First-principles data

Q: What does HSE06+D3 give for SnGeTeS (R3m)?
A: The cell volume (hexagonal axes) is 309.4 Å³ and the number of formula units Z is 3.

Q: What does r2SCANh give for HgZnS₂ (I-42d, #122)?
A: The unit cell volume is 358.9 Å³ and the number of formula units Z is 4.

Task: estimate the bond-order (force field) result for ZnCdTe₂ (P-4m2, #115).
Answer: volume of the unit cell 122.4 Å³, number of formula units Z 1 and volume per atom 30.61 Å³

Q: What does r2SCAN+rVV10 give for TaNb₂Bi (P4/nmm, #129)?
A: The unit-cell volume (Z = 2) is 168.6 Å³.

Q: What does LDA give for NbSe₂ (Pa-3, #205)?
A: The unit cell volume is 250.9 Å³ and the number of atoms in the cell is 12.

Q: What does PBE give for Sr2ZrRuO6 (I4/m)?
A: The unit cell volume is 268.9 Å³, the number of formula units Z is 2 and the volume per atom is 13.44 Å³.

Task: estimate the r2SCAN+U result for RbMnFeF₆ (P4/nmm, #129).
Answer: cell volume V (18 atoms) 271.1 Å³

Task: estimate the PBEsol result for Hf3TiAl2C2 (P3m1).
Answer: unit-cell volume 125.2 Å³ and number of formula units Z 1